DFT results

Calculations on monoclinic RuSrO3 (C2/m) with r2SCAN meta-GGA yield a size of the Ru NMR quadrupolar coupling CQ of 95.3 MHz and a highest NQR transition frequency for Ru of 27.9 MHz.
Calculations on orthorhombic PuCaCsF6 (Imma) with r²SCAN+U yield a size of the Ca NMR quadrupolar coupling CQ of 3.40 MHz and a highest NQR transition frequency for Ca of 0.718 MHz.
With r2SCAN meta-GGA, we obtain for BaPdSi2 (Pmmn) a size of the Pd NMR quadrupolar coupling CQ of 72.5 MHz, a highest NQR transition frequency for Pd of 21.0 MHz, a principal EFG component Vzz at the Si site of 1.06 ×10²¹ V/m² and a Si quadrupolar asymmetry parameter ηQ of 0.76.
Calculations on tetragonal PtTiSr (P4/nmm) with r2SCAN meta-GGA yield a size of the Ti NMR quadrupolar coupling CQ of 16.0 MHz and a highest NQR transition frequency for Ti of 3.42 MHz.
Calculations on monoclinic ZnCuAs2O7 (P2_1/c) with r²SCAN+U yield a size of the Zn NMR quadrupolar coupling CQ of 13.2 MHz and a highest NQR transition frequency for Zn of 3.89 MHz.
With r2SCAN meta-GGA, we obtain for hexagonal Ga2PtNiTi2 (P-6m2) a size of the Ni NMR quadrupolar coupling CQ of 9.09 MHz and a highest NQR transition frequency for Ni of 4.55 MHz.
With r2SCAN meta-GGA, we obtain for orthorhombic Ni3Ba2As4 (Fmmm) a size of the As NMR quadrupolar coupling CQ of 92.3 MHz and a highest NQR transition frequency for As of 46.1 MHz.
Calculations on tetragonal NpMnCs2O6 (I4/mmm) with r²SCAN+U yield a size of the Mn NMR quadrupolar coupling CQ of 85.9 MHz and a highest NQR transition frequency for Mn of 25.8 MHz.